First-principles data

Calculations on K2SrNb6Cl18 (R-3) (at 300 K) with r2SCAN meta-GGA yield a κ_lat (a axis) of 0.71 W/(m·K), a lattice thermal conductivity along the b axis of 0.71 W/(m·K) and a lattice thermal conductivity along the c axis of 0.70 W/(m·K).
Calculations on Lu6RuO12 (R-3) (at 300 K) with r2SCAN meta-GGA (remark: metallic, and in good metals electrons carry most of the heat; the lattice part leaves out scattering by electrons, so may be too high) yield a κ_lat (a axis) of 2.9 W/(m·K), a lattice thermal conductivity along the b axis of 2.9 W/(m·K) and a lattice thermal conductivity along the c axis of 3.4 W/(m·K).
Calculations on RuSbO4 (I4_1md) (at 300 K) with r2SCAN meta-GGA yield a lattice thermal conductivity of 42 W/(m·K), an isotope-pure lattice thermal conductivity (LTC) of 43 W/(m·K), a lattice contribution to the thermal conductivity with 100 nm grains of 20 W/(m·K), a thermal diffusivity α (lattice only) of 16 mm²/s, a volumetric heat capacity at constant volume of 2.69 MJ/(m³ K) and a heat-capacity-weighted anharmonic linewidth-to-frequency ratio in percent of 0.58.
With r²SCAN+rVV10, we obtain for Ba2ZnHfS5 (Cmc2_1) (at 300 K) a κ_lat (a axis) of 3.2 W/(m·K), a lattice thermal conductivity along the b axis of 0.94 W/(m·K) and a lattice thermal conductivity along the c axis of 1.3 W/(m·K).
Calculations on MgNiSnO4 (Imma) (at 300 K) with r²SCAN+U yield a lattice thermal conductivity of 26 W/(m·K), an isotope-pure lattice thermal conductivity (LTC) of 27 W/(m·K), a lattice contribution to the thermal conductivity with 100 nm grains of 10 W/(m·K), a thermal diffusivity α (lattice only) of 9.5 mm²/s, a volumetric heat capacity at constant volume of 2.73 MJ/(m³ K) and a heat-capacity-weighted anharmonic linewidth-to-frequency ratio in percent of 0.91.
With r2SCAN meta-GGA, we obtain for Nd3MnAlS7 (P6_3) (at 300 K) a lattice thermal conductivity of 1.9 W/(m·K), an isotope-pure lattice thermal conductivity (LTC) of 1.9 W/(m·K), a lattice contribution to the thermal conductivity with 100 nm grains of 1.3 W/(m·K), a thermal diffusivity α (lattice only) of 1.1 mm²/s, a volumetric heat capacity at constant volume of 1.70 MJ/(m³ K) and a heat-capacity-weighted anharmonic linewidth-to-frequency ratio in percent of 2.4.
Calculations on AlO(OH) (Pmn21) (at 600 K) with r2SCAN meta-GGA yield a κ_lat (a axis) of 17 W/(m·K), a lattice thermal conductivity along the b axis of 9.9 W/(m·K) and a lattice thermal conductivity along the c axis of 11 W/(m·K).
Calculations on BaPr2ZnS5 (I4/mcm) (at 300 K) with r2SCAN meta-GGA yield a lattice thermal conductivity of 1.4 W/(m·K), an isotope-pure lattice thermal conductivity (LTC) of 1.4 W/(m·K), a lattice contribution to the thermal conductivity with 100 nm grains of 1.1 W/(m·K), a thermal diffusivity α (lattice only) of 0.85 mm²/s, a volumetric heat capacity at constant volume of 1.62 MJ/(m³ K) and a heat-capacity-weighted anharmonic linewidth-to-frequency ratio in percent of 3.7.
With r²SCAN+rVV10, we obtain for MgSnAsP (Cc) (at 600 K) a κ_lat (a axis) of 5.7 W/(m·K), a lattice thermal conductivity along the b axis of 5.1 W/(m·K) and a lattice thermal conductivity along the c axis of 6.4 W/(m·K).
With r²SCAN+U, we obtain for AgMnV2O7 (C2) (at 300 K) a κ_lat (a axis) of 1.1 W/(m·K), a lattice thermal conductivity along the b axis of 1.0 W/(m·K) and a lattice thermal conductivity along the c axis of 1.4 W/(m·K).
With r2SCAN meta-GGA, we obtain for In2IrO6 (Pnnm) (at 300 K) a lattice thermal conductivity of 6.0 W/(m·K), an isotope-pure lattice thermal conductivity (LTC) of 6.0 W/(m·K), a lattice contribution to the thermal conductivity with 100 nm grains of 3.7 W/(m·K), a thermal diffusivity α (lattice only) of 2.5 mm²/s, a volumetric heat capacity at constant volume of 2.40 MJ/(m³ K) and a heat-capacity-weighted anharmonic linewidth-to-frequency ratio in percent of 2.3.
With r2SCAN meta-GGA, we obtain for Ga3SiCN3 (Pm) (at 600 K) a lattice thermal conductivity of 52 W/(m·K), an isotope-pure lattice thermal conductivity (LTC) of 54 W/(m·K), a lattice contribution to the thermal conductivity with 100 nm grains of 19 W/(m·K), a thermal diffusivity α (lattice only) of 16 mm²/s, a volumetric heat capacity at constant volume of 3.32 MJ/(m³ K) and a heat-capacity-weighted anharmonic linewidth-to-frequency ratio in percent of 0.70.
Calculations on HoMnO3 (Pnma) (at 300 K) with r²SCAN+U yield a lattice thermal conductivity of 5.3 W/(m·K), an isotope-pure lattice thermal conductivity (LTC) of 5.3 W/(m·K), a lattice contribution to the thermal conductivity with 100 nm grains of 3.8 W/(m·K), a thermal diffusivity α (lattice only) of 1.8 mm²/s, a volumetric heat capacity at constant volume of 2.91 MJ/(m³ K) and a heat-capacity-weighted anharmonic linewidth-to-frequency ratio in percent of 2.0.
Calculations on ErAsSe (Pnma) (at 600 K) with r2SCAN meta-GGA (remark: metallic, and in good metals electrons carry most of the heat; the lattice part leaves out scattering by electrons, so may be too high) yield a κ_lat (a axis) of 1.3 W/(m·K), a lattice thermal conductivity along the b axis of 3.6 W/(m·K) and a lattice thermal conductivity along the c axis of 3.2 W/(m·K).
Calculations on Li4GeO4 (Cmcm) (at 600 K) with r2SCAN meta-GGA yield a lattice thermal conductivity of 5.0 W/(m·K), an isotope-pure lattice thermal conductivity (LTC) of 5.0 W/(m·K), a lattice contribution to the thermal conductivity with 100 nm grains of 4.1 W/(m·K), a thermal diffusivity α (lattice only) of 1.3 mm²/s, a volumetric heat capacity at constant volume of 3.94 MJ/(m³ K) and a heat-capacity-weighted anharmonic linewidth-to-frequency ratio in percent of 5.1.
With r²SCAN+rVV10, we obtain for YAuSe2 (Pmn21) (at 300 K) a κ_lat (a axis) of 0.96 W/(m·K), a lattice thermal conductivity along the b axis of 0.92 W/(m·K) and a lattice thermal conductivity along the c axis of 0.78 W/(m·K).
Calculations on ZnIn2SnP4 (I-42m) (at 300 K) with r2SCAN meta-GGA yield a κ_lat (a axis) of 38 W/(m·K), a lattice thermal conductivity along the b axis of 38 W/(m·K) and a lattice thermal conductivity along the c axis of 39 W/(m·K).
Calculations on CaAsP (C2) (at 300 K) with r2SCAN meta-GGA yield a κ_lat (a axis) of 4.6 W/(m·K), a lattice thermal conductivity along the b axis of 2.9 W/(m·K) and a lattice thermal conductivity along the c axis of 4.1 W/(m·K).
Calculations on NaBrO3 (P2_13) (at 300 K) with r2SCAN meta-GGA yield a lattice thermal conductivity of 1.2 W/(m·K), an isotope-pure lattice thermal conductivity (LTC) of 1.2 W/(m·K), a lattice contribution to the thermal conductivity with 100 nm grains of 1.1 W/(m·K), a thermal diffusivity α (lattice only) of 0.56 mm²/s, a volumetric heat capacity at constant volume of 2.21 MJ/(m³ K) and a heat-capacity-weighted anharmonic linewidth-to-frequency ratio in percent of 5.2.
Calculations on TbCl2F (C2/c) (at 600 K) with r2SCAN meta-GGA yield a κ_lat (a axis) of 1.3 W/(m·K), a lattice thermal conductivity along the b axis of 1.0 W/(m·K) and a lattice thermal conductivity along the c axis of 1.5 W/(m·K).
With r2SCAN meta-GGA, we obtain for Cu2CdSiSe4 (I-42m) (at 300 K) a κ_lat (a axis) of 3.5 W/(m·K), a lattice thermal conductivity along the b axis of 3.5 W/(m·K) and a lattice thermal conductivity along the c axis of 3.1 W/(m·K).
With r2SCAN meta-GGA, we obtain for MnCr2Se3S (Cm) (at 600 K) a κ_lat (a axis) of 1.4 W/(m·K), a lattice thermal conductivity along the b axis of 3.0 W/(m·K) and a lattice thermal conductivity along the c axis of 1.9 W/(m·K).
With r2SCAN meta-GGA, we obtain for Ho(SeO3)Cl (Pnma) (at 300 K) a lattice thermal conductivity of 2.2 W/(m·K), an isotope-pure lattice thermal conductivity (LTC) of 2.3 W/(m·K), a lattice contribution to the thermal conductivity with 100 nm grains of 1.8 W/(m·K), a thermal diffusivity α (lattice only) of 1.2 mm²/s, a volumetric heat capacity at constant volume of 1.83 MJ/(m³ K) and a heat-capacity-weighted anharmonic linewidth-to-frequency ratio in percent of 2.7.
Calculations on OsAl2 (I4/mmm) (at 300 K) with r2SCAN meta-GGA yield a κ_lat (a axis) of 23 W/(m·K), a lattice thermal conductivity along the b axis of 23 W/(m·K) and a lattice thermal conductivity along the c axis of 23 W/(m·K).